Computed values

When rock-salt SnTe in Fm-3m is calculated with SevenNet-0 (machine-learned potential), the volume of the unit cell (8 atoms) is 263.3 Å³ and the volume per atom is 32.91 Å³.

We ran Stillinger-Weber (force field) on rhombohedral Cd2 Se5 Zn3 in R3m and found that its volume of the conventional unit cell (hexagonal axes, 30 atoms) is 738.3 Å³.

When PbSnSe2 in R3m is calculated with MS-B86bl, the cell volume (hexagonal axes, 12 atoms) is 357.0 Å³.

We ran DFT (r2SCAN) on orthorhombic Ba1 Ni3 O4 in Cmmm (remark: not the ground state) and found that its unit cell volume is 233.8 Å³ and its number of formula units Z is 2.